Computed values

Calculations on NiZnAs [No. 216] with r2SCAN yield an E<sub>f</sub> of -0.3 eV atom⁻¹.